First-principles data

crystal  symmetry  case  functional  remark  result
In₂GaAlP₄  Amm2  sulfur incorporated on the phosphorus sublattice (next to 2 Ga and 2 In), 1 out of 24  r2SCAN+D4  doubtful  substitution energy 0.33 eV
monolayer ZrSe2 on Cu(111)  -  -  r2SCAN+rVV10 with HSE06 band edges  this method failed a lab check: a barrier's change between two contacts, against spectra  barrier height Φ_Bn 0.222 eV; barrier height Φ_Bp 0.82 eV
Pm-3m SmRh(110) on P4/nmm SrHCl(001)  -  -  r2SCAN+rVV10  this method failed a lab check: work of separation  work per unit area to separate the interface into two free surfaces 0.46 J m⁻²
Sc₆GaTe₃S₂  C2/m  -  r2SCAN  -  average interband ε₂ between 800 and 2500 nm 10
Nd₂Ni₇P₄  Pmn2₁  -  r2SCAN  -  L* value 73; a* coordinate in CIELAB color space 3; b* value 5; chroma (C*_ab) 6
Zn₂Nb₂Te₅  P1  -  r2SCAN+rVV10  -  mean atomic volume 27.6 A^3/atom
orthorhombic OsAs₂ (010)/rhombohedral InSe (0001) heterointerface  -  -  r2SCAN+rVV10 with HSE06 band edges  -  VBM of the film relative to the substrate -0.0986 eV; CBM of the film relative to the substrate 0.0315 eV
LaGaTe₂  R3̄m  -  r2SCAN+rVV10  -  E above hull 156 meV per atom; cohesive energy per atom 4.19 eV per atom; ρ 5.68 g/cc; energy of formation including the spin-orbit interaction -1.120 eV per atom
P-42m AgIn5Se8(001) on F-43m GaAs(110)  -  -  r2SCAN+rVV10  -  work per unit area to separate the interface into two free surfaces 0.286 J m⁻²; d_min (film–substrate) 2.62 Å; interfacial dipole energy 0.552 eV
CuBSeS  Cc  N on Se's site, in the growth that favours it most  r2SCAN with HSE06 band edges  -  formation energy (E_F = E_g/2) 2.15 eV
Ba₂Zn₂As₂O  C2/m  -  r2SCAN  -  √⟨u²⟩ per Cartesian component for Ba at 0 K 0.040 Å; √⟨u²⟩ per Cartesian component for Zn at 0 K 0.047 Å; √⟨u²⟩ per Cartesian component for As at 0 K 0.043 Å; √⟨u²⟩ per Cartesian component for O at 0 K 0.067 Å
Co₇NiGe₄  C2/m  -  SevenNet-l3i5 (machine-learned potential)  -  mean atomic volume 11.7 A^3/atom
ordered Ba₀.₅Sr₁.₅Zn  P4mm  -  HISS  -  electronic DOS in a window of about ±0.2 eV centered on the Fermi energy 0.820 states/eV per atom
AuScS₂  P2/c  -  r2SCAN shifted to the HSE06 gap  -  refractive index along the b axis at 589 nm 2.84; index of refraction at 589 nm for light polarized perpendicular to the ab-plane 2.92; refractive index at 589 nm for light polarized along a 3.17
Y₄RhSb  P2₁/m  -  r2SCAN  -  bulk resistivity times mean free path along the axis where the product is largest 56.7 ×10⁻¹⁶ Ω m²
SrAgAlF₆  P3̄1c  -  r2SCAN  -  E above hull 71 meV per atom; cohesive energy per atom 4.85 eV per atom; ρ 4.49 g/cc
a-Si₀.₄₃Ca₀.₃₉Al₀.₁₈O₁.₅₂  -  -  r2SCAN+rVV10  a learned potential made the glass  mass density 2.751 g/cc; Young's modulus 75.674 GPa; average cation coordination 4.843; mean bond length 2.024 Å; formation energy -3.216 eV per atom
Sc₂Ni₃Ge  P6₃/mmc  -  PBEsol  -  mean atomic volume 13.8 A^3/atom
MgMn₂Pd₅  I4/mmm  -  r2SCAN  -  bulk resistivity times mean free path along the axis where the product is largest 24.5 ×10⁻¹⁶ Ω m²
Cu2GaBSe4  I-4  -  HSE06  -  theoretical band gap 2.14 eV
Sr₂In₃Ge  Pmm2  -  r2SCAN  -  shortest In–Ge bond length 2.64 Å; NN In–In separation 2.73 Å; shortest Sr–In bond length 3.53 Å; shortest Sr–Ge bond length 3.54 Å
SrY₂Te₃  P6₃/mmc  start: r²SCAN  G₀W₀@r2SCAN  -  inelastic lifetime τ of 2 eV electrons in the G0W0 approximation 3.1 fs; electron λ_inel (2 eV, G₀W₀) 0.8 nm; electron λ_inel (5 eV, G₀W₀) 0.4 nm
Na₂Sn₂S₃  Cm  -  r2SCAN+rVV10  -  exfoliation energy (E_exf) 30.9 meV Å⁻²; exfoliation energy per atom 89 meV per atom; rigid-layer exfoliation energy 38.4 meV Å⁻²; vacuum level difference between the two sides of the monolayer 1.30 eV; layer thickness d (between outermost atomic centres) 6.43 Å
Sc₄GeS₃  P4/mmm  spin-orbit: if heavy  linear response in r2SCAN  -  electron-phonon coupling strength 0.53